Calculated properties

| crystal | symmetry | case | experiment | functional | remark | result |
|---|---|---|---|---|---|---|
| S | P3221, no. 154 | +4.5% biaxial strain in the (11-20) plane, other dimensions held | - | r2SCAN | - | hole effective mass mh* harmonically averaged over directions 1.496 m₀ |
| film of hexagonal TaB2 (0001) on palmierite-type Sr3V2O8 (01-15), fit 2 | - | - | - | r2SCAN+rVV10 | - | shortest nearest-neighbour distance across the interface 2.06 Å; interface dipole 1.44 eV |
| K3TlNbO3F3 | Aem2, no. 39 | - | - | r2SCAN+rVV10 | - | enthalpy of formation -2.70 eV per atom |
| SrLaPt2As2 | P-3m1, no. 164 | - | - | r2SCAN | - | plasma frequency ωp 3.6 eV; root-mean-square Fermi velocity 0.76 ×10⁶ m/s; logarithmic average phonon frequency ω_log 10 meV; α²F(ω)/ω-weighted RMS phonon energy 14 meV; Eliashberg function moment 2∫ω α²F(ω) dω 62 meV²; phonon energy ħω where cumulative λ(ω) reaches λ/2 9.4 meV |
| Ca3Y5S8 | R-3m | - | - | r2SCAN | - | partial DOS of Ca 3d states at EF per eV and Ca atom 0.24; partial DOS of Y 4d states at EF per eV and Y atom 0.76; partial DOS of S 3p states at EF per eV and S atom 0.061 |
| In2AlNAs2 | P3m1, no. 156 | - | - | LDA | - | lowest zone-centre optic mode frequency (negative when imaginary) 46.37 cm-1 |
| MnAlIrO6 | P-31c, no. 163 | - | - | r2SCAN+U | - | r.m.s. amplitude of thermal vibration of Mn along the c-axis at T = 298 K 0.055 Å; root-mean-square displacement of manganese perpendicular to the c axis at 298 K 0.054 Å; r.m.s. amplitude of thermal vibration of Al along the c-axis at T = 298 K 0.070 Å; root-mean-square displacement of aluminum perpendicular to the c axis at 298 K 0.058 Å; r.m.s. amplitude of thermal vibration of Ir along the c-axis at T = 298 K 0.050 Å; root-mean-square displacement of iridium perpendicular to the c axis at 298 K 0.045 Å |
| HfTi4Cu | P4/mmm, no. 123 | - | - | r2SCAN | - | average QTAIM atomic volume of Hf 23.3 Å³; average QTAIM atomic volume of Cu 18.4 Å³ |
| C12H14O2 | P-1, no. 2 | - | - | r2SCAN+rVV10 shifted to the HSE06 gap | - | calculated absorption onset energy minus bandgap 0.10 eV; direct absorption onset at α = 10 μm⁻¹ 3.29 eV; linear absorption coefficient (direct transitions, 589 nm) 0.00 per μm; theoretical maximum power conversion efficiency of a 0.5 μm thick solar cell from direct absorption 2.4 % |
| ordered RuGa0.5Al0.5 | P4/mmm, no. 123 | - | - | r2SCAN | - | perceptual lightness L* 60; a* value 18; b* (CIELAB color) -15; C* (CIELAB color) 24 |
| PdCu3 | P63/mmc, no. 194 | - | PdCu3 (Fm-3m): band gap 0 eV (a metal, no gap) | HSE03 | - | calculated Eg 0.00 eV |
| Al2BiSb | I-42d | - | - | r2SCAN | signs depend on the cell's orientation | second-order nonlinear coefficient d14 -105 pm/V |
| Eu2MgNpO6 | C2/m | - | - | r2SCAN+U | - | Np 5f orbital occupancy per atom 3.6; occupied Np 5f band center relative to the Fermi level -2.29 eV; O 2p orbital occupancy per atom 4.8; occupied O 2p band center relative to the Fermi level -3.76 eV |
| Y7CdGa16 | Amm2 | - | - | r2SCAN | - | enthalpy of formation -0.64 eV per atom |
| Ag3In | I4/mmm | +0.8% uniaxial strain along [001] | - | r2SCAN | - | a-axis length 4.196 Å; c-axis lattice parameter 8.356 Å; ρ_calc 9.898 g/cc; average nearest-neighbor distance ⟨dNN⟩ 2.961 Å; shortest center-to-vertex distance in the In coordination polyhedron 2.961 Å; longest In–X distance (X = first-shell neighbor) 2.967 Å |
| SnAg4In3 | P-6m2 | - | - | r2SCAN+SOC | - | cell volume per atom 21.5 Å3/atom |
| C16H12F3NO3 | P-1, no. 2 | - | - | r2SCAN+rVV10 | - | n-type DOS effective mass 11 m₀; effective density of states in the conduction band at 300 K 9.8e+20 cm⁻³; energy offset of the second conduction band from the first 0.01 eV; hole effective mass mh* 16 m₀; hole DOS effective mass 10 m₀; effective density of states at the valence band edge at 300 K 8e+20 cm⁻³ |
| ordered W0.75Mo0.25 | Pmm2, no. 25 | - | - | PBEsol | - | electrical resistivity at 300 K 15.0 μΩ cm |
| TiMo(PO4)3 | Cc | gap: HSE06, wavelength: 1266, pitch: 570, height: 632 | - | r2SCAN with the gap of HSE06, with independent particles | - | optical constant n of the film at a wavelength of 1266 nm 1.94; thin-film extinction coefficient (k) at λ = 1266 nm 0.00 |
| K2PbO3 | Pnma, no. 62 | at 300 K | - | r2SCAN | - | median group velocity of heat-carrying phonons along the direction of highest thermal conductivity 2.0 km/s; median τ of heat-carrying phonons along the κ_max direction 3.2 ps |
| Mn4NbPtC2 | Immm, no. 71 | - | - | MACE-MPA-0 (machine-learned potential) | without LO-TO splitting | highest phonon wavenumber at q = 0 (without LO–TO splitting) 495 cm-1 |
| CrSnF4 | C2/c, no. 15 | - | - | r2SCAN+U | - | modulus of the Cr atomic spin moment with SO coupling 3.13 Bohr magnetons; total spin moment (SOC included) 4.00 μB per formula unit |
| Sr3In2Bi3 | Cmcm, no. 63 | - | - | r2SCAN+rVV10 | - | enthalpy of formation -0.69 eV per atom |
| Y2Ni3Rh | R-3m | - | - | r2SCAN | - | Y 4d orbital occupancy per atom 2.2; occupied Y 4d band center relative to the Fermi level -2.55 eV; Ni 3d orbital occupancy per atom 8.8; occupied Ni 3d band center relative to the Fermi level -1.78 eV; Rh 4d orbital occupancy per atom 8.4; occupied Rh 4d band center relative to the Fermi level -2.72 eV |
| cubic AlSb | - | Mg_Al, in the growth that favours it most | - | r2SCAN+rVV10 with HSE06 band edges | - | defect formation energy ΔHD,q (q = 0, EF = EV) 1.03 eV; defect formation energy ΔHD,q (q = -1, EF = EV) 1.09 eV |
| fluorite-type PtAl2 | Fm-3m, no. 225 | +2.25% shear strain between [001] and [110] | - | PET-MAD-S 1.6 (machine-learned potential) | without LO-TO splitting | highest phonon wavenumber at q = 0 (without LO–TO splitting) 286 cm-1 |
| NiPt2Ag | R-3m, no. 166 | - | - | r2SCAN+SOC | - | spin part of the magnetisation 0.26 T |
| La3PtGa10 | Pmmm | - | - | r2SCAN | - | R(450 nm) 52 %; R(550 nm) 53 %; R(633 nm) 56 %; R(650 nm) 56 % |
| MAX-phase Ti2AlN (0001)/trigonal Er2O2Se (0001) contact | - | - | - | r2SCAN+rVV10 with HSE06 band edges | this method failed a lab check: a barrier's change between two metals on one substrate; 4f levels left out | electron Schottky barrier 0.580 eV; hole Schottky barrier 2.39 eV |
| SiAl2C | R-3m, no. 166 | - | - | vdW-DF3-opt2 | - | calculated Eg 0.00 eV |
| ordered AlTa0.5Nb0.5O4 | Immm, no. 71 | - | - | HSE06 | - | cell volume per atom 10.3 Å3/atom |
| Rb3TlF7 | Cm, no. 8 | - | - | HSE06 | - | maximum absolute site-projected moment within F spheres 0.26 Bohr magnetons |